First-principles data

| Formula | Space group | Theory | Result |
|---|---|---|---|
| CdZn$_4$O$_2$Te$_3$ | No. 160 | GGA-PBEsol | cell volume (hexagonal axes) 656.8 Å³; number of formula units Z 3 |
| Ca$_2$HfTi$_3$Ir$_4$ | No. 21 | MACE-MPA-0 (machine-learned potential) | volume of the unit cell 405.8 Å³; number of atoms in the cell 20 |